First-principles data

compound, space group, method, result
2H AlCu3 martensite, -, DFT-r2SCAN, compliance coefficient S11 (0 K) 4.44 1/TPa; compliance coefficient S22 (0 K) 8.53 1/TPa; compliance coefficient S33 (0 K) 9.31 1/TPa; compliance coefficient S12 (0 K) -0.66 1/TPa; compliance coefficient S13 (0 K) -1.60 1/TPa; compliance coefficient S23 (0 K) -5.50 1/TPa
GeSe2, Fdd2, r²SCAN+rVV10, compliance coefficient S11 (0 K) 28.6 1/TPa; compliance coefficient S22 (0 K) 18.2 1/TPa; compliance coefficient S33 (0 K) 52.7 1/TPa; compliance coefficient S12 (0 K) -2.94 1/TPa; compliance coefficient S13 (0 K) -17.5 1/TPa; compliance coefficient S23 (0 K) -3.93 1/TPa
In2SrO4, Pnma, DFT-r2SCAN, compliance coefficient S11 (0 K) 5.70 1/TPa; compliance coefficient S22 (0 K) 4.42 1/TPa; compliance coefficient S33 (0 K) 5.44 1/TPa; compliance coefficient S12 (0 K) -1.01 1/TPa; compliance coefficient S13 (0 K) -1.81 1/TPa; compliance coefficient S23 (0 K) -1.43 1/TPa
HgAg2GeS4, I-42m, DFT-r2SCAN, combined compliance S11 + S12 (0 K) 19.1 1/TPa; compliance coefficient S13 (0 K) -13.3 1/TPa; compliance coefficient S33 (0 K) 31.9 1/TPa
Ca4P2O, I4/mmm, DFT-r2SCAN, combined compliance S11 + S12 (0 K) 6.57 1/TPa; compliance coefficient S13 (0 K) -1.62 1/TPa; compliance coefficient S33 (0 K) 8.64 1/TPa